Q: What does r2SCAN+rVV10 give for KVOBr4 in C2?
A: The formation energy relative to the convex hull is 15 meV atom⁻¹, the cohesive energy (E_coh) is 3.59 eV atom⁻¹ and the crystal density is 3.91 g cm⁻³.

Q: What does DFT (r2SCAN) give for the FeCo5 (10-10) surface in #189 (11.1 Å film)?
A: The magnetic moment is 1.9 μB/atom.

Q: What does DFT (r2SCAN) give for the Co 2p photoelectron line of FeSi-type CoSi (reference: CoTe2, in space group 164)?
A: The binding energy relative to the Fermi level is 778.45 eV, the core-electron binding energy shift (ΔCEBE) is 0.39 eV, the core-level shift in the initial-state approximation is 0.39 eV and the screening contribution to the core-level shift is 0.00 eV.

Task: estimate the the study of a defect in HSE06 (with r2SCAN's lattice and size correction) result for substitutional Nb on the Hf site in ordered Hf0.875Zr0.125O2 in #2.
Answer: defect acceptor charge transition level (CTL) relative to EV from the HSE06 hybrid functional 4.29 eV, HSE06 energy separation between the deepest defect level and the nearest band edge 2.10 eV and dopant donor ionisation energy from the conduction-band edge calculated with HSE06 2.10 eV

Q: What does r2SCAN+rVV10 give for Sc6Mg2O in #225?
A: The crystal density is 2.97 g cm⁻³, the decomposition energy (negative if stable) is 54 meV atom⁻¹, the cohesive energy (E_coh) is 4.23 eV atom⁻¹ and the density of states at the Fermi energy is 0.81 per eV per atom.

Task: estimate the HISS result for Y2ZrN3 in #139.
Answer: lowest zone-center optical phonon frequency (negative if imaginary) 173.7 cm⁻¹

Task: estimate the r2SCAN+rVV10 with HSE06 band edges result for a Cu-on-Nb antisite in Cu6NbVTe8 in #111 (remark: further charges may be stable).
Answer: (−/2−) level relative to the valence band maximum 1.01 eV and (−/2−) level's depth below the conduction band minimum 0.34 eV

Task: estimate the r2SCAN+rVV10 result for Ba6Sn2NS in #225.
Answer: per-atom electron population of the occupied N(2p) states 4.8, barycentre of the filled part of the N 2p band referenced to the Fermi energy -1.11 eV, per-atom electron population of the occupied S(3p) states 5.3 and barycentre of the filled part of the S 3p band referenced to the Fermi energy -3.05 eV